{"formula": "Li2CuW2O8", "sg": "P-1", "xc": "HSE06", "heat of formation [eV per atom]": -1.99}
{"formula": "nickel oxide Ni5O8", "sg": "F-43m, no. 216", "xc": "PET-OMat-S (machine-learned potential)", "remark": "without LO-TO splitting", "highest optical phonon frequency at Γ [cm-1]": 616}
{"formula": "silver copper scandium selenide AgCuSc2Se4", "sg": "I-42m, no. 121", "xc": "r2SCAN", "cell volume per atom [Å³ per atom]": 25.8}
{"formula": "intermetallic Mg2NiPt", "sg": "I4/mmm, no. 139", "xc": "r2SCAN", "cell volume per atom [Å³ per atom]": 14.6}
{"formula": "LiSrSb", "sg": "Pnma", "xc": "r2SCAN", "bandgap (r2SCAN, SOC not included) [eV]": 1.02}
{"formula": "CaAu", "sg": "Cmcm", "xc": "PBEsol + spin-orbit coupling", "room-temperature resistivity [μΩ-cm]": 18.0}
{"formula": "ZrTa5C6", "sg": "C2/m", "xc": "r2SCAN", "volume-normalized absorption cross section of a small nanosphere in water (400–700 nm) [μm²/μm³]": 27, "volume-normalized absorption cross section of a small nanosphere in water (700–1350 nm) [μm²/μm³]": 4.7}
{"formula": "thallium terbium holmium sulfide Tl2TbHoS4", "sg": "P2/m, no. 10", "xc": "r2SCAN+rVV10", "energy separation ΔE to the next valence band [eV]": 0.82}
{"formula": "intermetallic Zr2Rh", "sg": "Pnma, no. 62", "xc": "r2SCAN", "reflectance dip wavelength [nm]": 450, "reflectance at the dip [%]": 46}
{"formula": "Rb3Ce2YTe6", "sg": "C2/m", "case": "at 300 K", "xc": "r2SCAN+rVV10", "median mean free path (MFP) of heat-conducting phonons [nm]": 17, "κ-weighted median phonon speed [km s⁻¹]": 1.5, "median τ of heat-carrying phonons [ps]": 11}
{"formula": "tetragonal BaZrN2 (001)/trigonal TiS2 (0001) junction", "xc": "r2SCAN+rVV10", "interfacial work of separation [J m-2]": 1.03, "shortest interatomic distance across the interface [Å]": 3.20, "interface dipole barrier [eV]": -3.98}
{"formula": "Ca3Ge2P4", "sg": "P21/c, no. 14", "case": "Si(P), site multiplicity 4, Wyckoff letter e, coordinates 0.49 0.2 0.77", "xc": "r2SCAN with HSE06 band edges", "acceptor ionization energy (0/−) [eV]": 0.47, "acceptor level (0/−) below E_c [eV]": 0.90}
{"formula": "trirutile WV2O6", "xc": "r2SCAN+U", "occupation n_3d per V atom": 3.1, "normalized first moment of the occupied V 3d projected density of states about the VBM [eV]": -2.30, "occupation n_5d per W atom": 2.9, "normalized first moment of the occupied W 5d projected density of states about the VBM [eV]": -6.12, "occupation n_2p per O atom": 4.9, "normalized first moment of the occupied O 2p projected density of states about the VBM [eV]": -4.41}
{"formula": "Pb2ZnSeTe2", "sg": "I-4m2", "xc": "PET-MAD-S 1.6 (machine-learned potential)", "heat of formation [eV per atom]": -0.40}
{"formula": "LiMgAs", "sg": "F-43m", "xc": "r2SCAN", "static dielectric constant ε_0": 11.3}
{"formula": "sinoite (Si2N2O)", "case": "(Va(O)–H(i)) defect complex", "xc": "r2SCAN", "remark": "the atom fills the vacancy", "metastable donor level (+/0) above E_v [eV]": 3.21, "metastable acceptor ionization energy (0/−) [eV]": 2.95}
{"formula": "intermetallic Sr5CaZn6", "sg": "Cmmm, no. 65", "xc": "r2SCAN", "density of states at the Fermi level [per eV per atom]": 0.68}
{"formula": "C12H22Cl2CoN2O12", "sg": "P-1, no. 2", "xc": "r2SCAN+U+rVV10", "conduction-band effective mass [mₑ]": 17.00}
{"formula": "orthorhombic Mo3Cr2O12", "xc": "r2SCAN+U", "crystallographic density D_x [g/cm^3]": 3.55, "decomposition energy (negative if stable) [meV/atom]": -21}
{"formula": "AgRhS2O8", "sg": "C2/m, no. 12", "xc": "r2SCAN", "shear modulus G [GPa]": 27.7, "elastic modulus [GPa]": 71.6, "ν": 0.29, "crystallographic density D_x [g/cm^3]": 4.48, "hydrostatic bulk modulus [GPa]": 45.9, "universal elastic anisotropy index": 1.9}
{"formula": "rubidium lithium bromide RbLiBr2", "sg": "Cmcm, no. 63", "xc": "r2SCAN+rVV10 and r2SCAN", "strongest IR peak position [cm-1]": 278, "infrared intensity I_IR of the strongest IR-active phonon [km/mol]": 179, "infrared intensity sum [km/mol]": 574, "frequency of the highest polar LO mode [cm-1]": 372}
{"formula": "scandium molybdenum nitride ScMoN2", "sg": "R-3m, no. 166", "xc": "r2SCAN", "remark": "metallic, and in good metals electrons carry most of the heat", "bulk-to-shear modulus ratio": 1.51, "P-wave velocity V_P [km s⁻¹]": 8.51, "transverse acoustic velocity [km s⁻¹]": 5.05, "mean sound speed [km s⁻¹]": 5.59, "θ_Debye [K]": 760, "minimal lattice thermal conductivity (k_min) [W m-1 K-1]": 2.2}
{"formula": "calcium cobalt phosphide CaCo2P2", "sg": "P-3m1, no. 164", "xc": "r2SCAN", "unsigned quadrupole coupling constant (QCC) of Co [MHz]": 22.4, "highest Co NQR frequency [MHz]": 4.81, "electric field gradient (EFG) V_zz at phosphorus nuclei [×10²¹ V/m²]": -0.21, "quadrupole asymmetry parameter for phosphorus": 0.00}
{"formula": "mercury tin selenide Hg2SnSe4", "sg": "I-4, no. 82", "xc": "r2SCAN+rVV10", "average Bader volume of Hg [Å^3]": 26.4, "average Bader volume of Sn [Å^3]": 21.3, "average Bader volume of Se [Å^3]": 30.7}